formula & symmetry & case & theory & result & measured \\
\hline
SbTeCl & P3m1 & freestanding sheet, 3-layer & rVV10 & cleaving energy 0.55 J/m2 & - \\
Sr2(CN2)Cl2 & C2/m & Sr vacancy, in the growth that favours it most & r2SCAN with HSE06 band edges & formation energy for E_F in the middle of the band gap 3.71 eV & - \\
Ca₃Ga₂Ge₂ & Immm & - & r²SCAN & density of states at the Fermi level 0.24 per eV per atom & - \\
Nb₂WTe₄Se₂ & R3m & - & r2SCAN+rVV10 & per-atom electron population of the occupied Te(5p) states 4.1; centre of gravity of the occupied Te 5p states with respect to the Fermi energy -2.75 eV; per-atom electron population of the occupied Se(4p) states 4.3; centre of gravity of the occupied Se 4p states with respect to the Fermi energy -3.91 eV & - \\
Hf₃Si₂ & P4/mbm & - & SevenNet-l3i5 (machine-learned potential) & V/N 18.1 Å³/atom & - \\
Y₂Pt₂O₇ & Fd3̄m & - & r²SCAN & theoretical density 8.55 g cm⁻³; energy relative to competing phases -120 meV atom⁻¹; cohesive energy (E_coh) 5.84 eV atom⁻¹ & - \\
diamond cubic Si & Fd-3m & interstitial C & r²SCAN & donor level (+/0) above E_v 0.13 eV; acceptor level (0/−) above E_v 0.70 eV & Si (Fd-3m): defect level above the valence band 0.28 eV (for C, donor, interstitial carbon (split-interstitial)), defect level above the valence band 1 eV (for C, acceptor (0/-), interstitial) \\
MgZn₄Se₅ & P3m1 & at T = 300 K & r²SCAN & lattice thermal conductivity (κ_l) along [100] 14 W m-1 K-1; b-direction phonon thermal conductivity k_ph 14 W m-1 K-1; κ_L along c 8.8 W m-1 K-1 & - \\